Computed values

compound, space group, case, method, remark, result
orthorhombic Ga3 Ir4 Mn1, "Pmmm, no. 47", -, r2SCAN meta-GGA, -, E above hull 9 meV/atom; E_coh 5.51 eV/atom; total DOS at the Fermi energy 0.19 per eV per atom; bare electronic specific heat coefficient γ 3.52 mJ/(mol K²); ρ_calc 15.46 g cm⁻³; formation energy E_f calculated with spin–orbit coupling (SOC) -0.454 eV/atom
BaMg11Ag, C2/m, -, r2SCAN meta-GGA, -, E above hull 17 meV/atom; E_coh 1.90 eV/atom; total DOS at the Fermi energy 0.45 per eV per atom; bare electronic specific heat coefficient γ 13.9 mJ/(mol K²); ρ_calc 2.67 g cm⁻³
orthorhombic C2 Pd1 Ti4, "Cmcm, no. 63", -, r2SCAN meta-GGA, -, E above hull 52 meV/atom; E_coh 6.19 eV/atom; total DOS at the Fermi energy 0.51 per eV per atom; bare electronic specific heat coefficient γ 8.40 mJ/(mol K²); ρ_calc 5.86 g cm⁻³
Y7P3, P63mc, -, r2SCAN+rVV10, -, E above hull 79 meV/atom; E_coh 5.16 eV/atom; total DOS at the Fermi energy 0.68 per eV per atom; bare electronic specific heat coefficient γ 16.0 mJ/(mol K²); ρ_calc 4.72 g cm⁻³
tetragonal Co1 Ru4 Zr5, "P4/mmm, no. 123", -, r2SCAN meta-GGA, -, E above hull 6 meV/atom; E_coh 6.47 eV/atom; total DOS at the Fermi energy 0.35 per eV per atom; bare electronic specific heat coefficient γ 8.2 mJ/(mol K²); ρ_calc 8.88 g cm⁻³
orthorhombic Au1 Ir2 La2, "Immm, no. 71", -, r2SCAN meta-GGA, -, E above hull 88 meV/atom; E_coh 5.86 eV/atom; total DOS at the Fermi energy 0.60 per eV per atom; bare electronic specific heat coefficient γ 7.05 mJ/(mol K²); ρ_calc 12.61 g cm⁻³; formation energy E_f calculated with spin–orbit coupling (SOC) -0.748 eV/atom
TiVN, P3m1, "(11-20) surface, 8.7 Å film", PBEsol+DMFT, -, Sommerfeld constant 13.218 mJ/(mol K²)
orthorhombic Mg4 Pd1 Sr1, "Pmma, no. 51", -, "r2SCAN, harmonic, at constant volume", -, r²SCAN-calculated harmonic lattice heat capacity C_v at 298 K 141.6 J/(mol K)
Ca2Ga2O5, Ima2, -, r2SCAN meta-GGA, -, heat capacity at constant volume (50 K) 21.6 J/(mol K); heat capacity at constant volume (100 K) 72.9 J/(mol K); heat capacity at constant volume (200 K) 143.1 J/(mol K); heat capacity at constant volume (298 K) 177.3 J/(mol K); heat capacity at constant volume (600 K) 209.7 J/(mol K); heat capacity at constant volume (1000 K) 218.7 J/(mol K)
Au5Si2Bi2, P-1, -, r2SCAN meta-GGA, -, E above hull 92 meV/atom; E_coh 3.37 eV/atom; total DOS at the Fermi energy 0.30 per eV per atom; bare electronic specific heat coefficient γ 6.30 mJ/(mol K²); ρ_calc 12.4 g cm⁻³; formation energy E_f calculated with spin–orbit coupling (SOC) 0.083 eV/atom
orthorhombic Co2 Cr1 Pd6, "Fmmm, no. 69", -, r2SCAN meta-GGA, -, E above hull 16 meV/atom; E_coh 4.24 eV/atom; total DOS at the Fermi energy 0.67 per eV per atom; bare electronic specific heat coefficient γ 14.31 mJ/(mol K²); ρ_calc 10.57 g cm⁻³
hexagonal Al3 La2 Pd1, "P63/mmc, no. 194", -, r2SCAN meta-GGA, -, E above hull 15 meV/atom; E_coh 4.46 eV/atom; total DOS at the Fermi energy 0.57 per eV per atom; bare electronic specific heat coefficient γ 8.04 mJ/(mol K²); ρ_calc 5.98 g cm⁻³
tetragonal Bi1 Ir4 La2 Sb3, "P-4m2, no. 115", -, r2SCAN meta-GGA, -, E above hull 74 meV/atom; E_coh 5.27 eV/atom; total DOS at the Fermi energy 0.55 per eV per atom; bare electronic specific heat coefficient γ 13.0 mJ/(mol K²); ρ_calc 12.03 g cm⁻³; formation energy E_f calculated with spin–orbit coupling (SOC) -0.607 eV/atom
orthorhombic C1 Si9, "Imm2, no. 44", -, PET-OMAD-S (machine-learned potential), -, lowest Γ-point phonon frequency excluding acoustic modes (imaginary reported as negative) 108.8 cm⁻¹; α_V/3 (300 K) 2.272 10⁻⁶/K; average Grüneisen parameter at 300 K 0.372; constant-pressure heat capacity at 300 K 192.7 J/(mol K); standard entropy at 298.15 K 187.9 J/(mol K)
tetragonal Bi2 Ca1 Mg5 N2, "I4/mmm, no. 139", -, PET-OMAD-S (machine-learned potential), -, α_V/3 (300 K) 16.98 10⁻⁶/K; average Grüneisen parameter at 300 K 1.773; constant-pressure heat capacity at 300 K 228.0 J/(mol K); standard entropy at 298.15 K 281.9 J/(mol K)
orthorhombic Ca1 Cu2 Si4 Y1, "Amm2, no. 38", -, r2SCAN meta-GGA, -, E above hull 54 meV/atom; E_coh 4.61 eV/atom; total DOS at the Fermi energy 0.24 per eV per atom; bare electronic specific heat coefficient γ 4.40 mJ/(mol K²); ρ_calc 4.47 g cm⁻³
monoclinic Al1 Ga2 In1 O6, "C2/c, no. 15", -, r2SCAN meta-GGA, -, heat capacity at constant volume (50 K) 20 J/(mol K); heat capacity at constant volume (100 K) 64 J/(mol K); heat capacity at constant volume (200 K) 137 J/(mol K); heat capacity at constant volume (298 K) 181 J/(mol K); heat capacity at constant volume (600 K) 228 J/(mol K); heat capacity at constant volume (1000 K) 241 J/(mol K)
monoclinic O4 V1 Zn2, "C2/m, no. 12", -, r2SCAN+U, -, heat capacity at constant volume (50 K) 23.1 J/(mol K); heat capacity at constant volume (100 K) 57.4 J/(mol K); heat capacity at constant volume (200 K) 108.5 J/(mol K); heat capacity at constant volume (298 K) 135.8 J/(mol K); heat capacity at constant volume (600 K) 162.4 J/(mol K); heat capacity at constant volume (1000 K) 170.1 J/(mol K)
cubic Al1 Ge1 Mo6, "Pm-3, no. 200", -, PBEsol+DMFT, -, Sommerfeld constant 10.848 mJ/(mol K²)
glassy Si50C36N14 (mass density 2.302 g cm⁻³), -, -, r2SCAN+rVV10, a learned potential made the glass, S_vib at T = 300 K 1.43 k_B per atom; zero-point energy 95.6 meV/atom
CsCoPu2S4, Cmcm, -, r2SCAN meta-GGA, -, E above hull 16 meV/atom; E_coh 4.67 eV/atom; total DOS at the Fermi energy 0.28 per eV per atom; bare electronic specific heat coefficient γ 5.36 mJ/(mol K²); ρ_calc 6.62 g cm⁻³; formation energy E_f calculated with spin–orbit coupling (SOC) -1.678 eV/atom
tetragonal Co1 Ga5 Li1, "P4/mmm, no. 123", -, r2SCAN meta-GGA, -, E above hull 36 meV/atom; E_coh 3.13 eV/atom; total DOS at the Fermi energy 0.34 per eV per atom; bare electronic specific heat coefficient γ 5.60 mJ/(mol K²); ρ_calc 6.51 g cm⁻³
trigonal Se1 Te1 V1, "P3m1, no. 156", -, PBEsol+DMFT, -, Sommerfeld constant 19.356 mJ/(mol K²)
ZrTi2Ni9, R-3m, -, r2SCAN meta-GGA, -, heat capacity at constant volume (50 K) 43 J/(mol K); heat capacity at constant volume (100 K) 155 J/(mol K); heat capacity at constant volume (200 K) 248 J/(mol K); heat capacity at constant volume (298 K) 275 J/(mol K); heat capacity at constant volume (600 K) 293 J/(mol K); heat capacity at constant volume (1000 K) 298 J/(mol K)
orthorhombic La2 N5 Th2 Ti1, "Immm, no. 71", -, "r2SCAN, harmonic", -, "first phonon band gap edge ratio from r2SCAN (upper/lower, 1 when there is no gap) 1.19; zero-point energy (ZPE) calculated with r2SCAN 47.2 meV/atom; vibrational contribution to the entropy at 298 K using the r²SCAN functional 266 J/(mol K)"
orthorhombic In3 Mg1 Rh1 Sc1, "Pmma, no. 51", -, r2SCAN meta-GGA, -, E above hull 29 meV/atom; E_coh 3.55 eV/atom; total DOS at the Fermi energy 0.28 per eV per atom; bare electronic specific heat coefficient γ 3.90 mJ/(mol K²); ρ_calc 6.93 g cm⁻³
Ba3HfP3, P21/c, -, r2SCAN+rVV10, -, E above hull 31 meV/atom; E_coh 4.71 eV/atom; total DOS at the Fermi energy 0.26 per eV per atom; bare electronic specific heat coefficient γ 4.27 mJ/(mol K²); ρ_calc 5.03 g cm⁻³; formation energy E_f calculated with spin–orbit coupling (SOC) -1.284 eV/atom
C8H10N4NiO6S2, P-1, -, r2SCAN+rVV10, -, heat capacity at constant volume (50 K) 59 J/(mol K); heat capacity at constant volume (100 K) 140 J/(mol K); heat capacity at constant volume (200 K) 251 J/(mol K); heat capacity at constant volume (298 K) 341 J/(mol K); heat capacity at constant volume (600 K) 521 J/(mol K); heat capacity at constant volume (1000 K) 629 J/(mol K)
tetragonal Al1 Cu1 Ge2 La1, "I-4m2, no. 119", -, r2SCAN meta-GGA, -, E above hull 54 meV/atom; E_coh 4.37 eV/atom; total DOS at the Fermi energy 0.39 per eV per atom; bare electronic specific heat coefficient γ 4.65 mJ/(mol K²); ρ_calc 6.43 g cm⁻³
tetragonal Ag1 Mg2 Rh1, "P4/mmm, no. 123", -, r2SCAN meta-GGA, -, E above hull 0.0 meV/atom; E_coh 3.32 eV/atom; total DOS at the Fermi energy 0.30 per eV per atom; bare electronic specific heat coefficient γ 2.88 mJ/(mol K²); ρ_calc 6.61 g cm⁻³
monoclinic Ag2 Mg2 O6 Te1, "C2/m, no. 12", -, r2SCAN meta-GGA, -, S_vib(50 K) 25 J/(mol K); S_vib(100 K) 67 J/(mol K); S_vib(200 K) 152 J/(mol K); S_vib(298 K) 227 J/(mol K); S_vib(600 K) 390 J/(mol K); S_vib(1000 K) 524 J/(mol K)
MgTiAgAu, F-43m, -, r2SCAN meta-GGA, -, E above hull 91 meV/atom; E_coh 3.46 eV/atom; total DOS at the Fermi energy 0.56 per eV per atom; bare electronic specific heat coefficient γ 5.28 mJ/(mol K²); ρ_calc 9.13 g cm⁻³; formation energy E_f calculated with spin–orbit coupling (SOC) -0.305 eV/atom